First-principles data

GGA-PBEsol run on SbTa [P-6m2] finished: αK_T (PBEsol, 300 K) = 2.71 MPa/K, PBEsol magnitude of the mean linear thermal expansivity at T = 300 K = 6.7 ppm/K
GGA-PBEsol run on BePt3Sc3Si2 [P-62m] finished: αK_T (PBEsol, 300 K) = 4.16 MPa/K
GGA-PBEsol run on AlAu2Ti [Fm-3m] finished: αK_T (PBEsol, 300 K) = 6.60 MPa/K
GGA-PBEsol run on IrLaSi3 [I4mm] finished: αK_T (PBEsol, 300 K) = 3.19 MPa/K
GGA-PBEsol run on Ge3InSi6 [I-4m2] finished: αK_T (PBEsol, 300 K) = 0.66 MPa/K
GGA-PBEsol run on Ho3In [Pm-3m] finished: αK_T (PBEsol, 300 K) = 2.11 MPa/K, magnitude of the PBEsol isochoric thermal pressure coefficient γ_V at 300 K = 2.11 MPa/K
GGA-PBEsol run on Ba2KOSb [P4/mmm] finished: αK_T (PBEsol, 300 K) = 2.44 MPa/K, isentropic temperature-pressure coefficient (PBEsol, 300 K) = 13.6 K/GPa
GGA-PBEsol run on TiTaB4 [Immm] finished: αK_T (PBEsol, 300 K) = 4.31 MPa/K
GGA-PBEsol run on LaAg(CO3)2 [R3] finished: αK_T (PBEsol, 300 K) = 2.88 MPa/K